Simulation summary

[r2SCAN] BN (F-43m), O on N's site next to S on N's site: complex binding energy (O_{N}^+ + S_{N}^+ ⇌ (O_{N}–S_{N})^2+, > 0 is attractive) = -0.75 eV, complex binding energy (O_{N}^- + S_{N}^+ ⇌ (O_{N}–S_{N})^0, > 0 is attractive) = 1.38 eV
[HSE06] α-alumina (R-3c), interstitial H atom paired with a Cl-on-O substitution (H_{i}–Cl_{O}): complex binding energy (Fermi energy at mid-gap, > 0 is attractive) = 0.29 eV, complex binding energy (neutral defects, > 0 is attractive) = 4.04 eV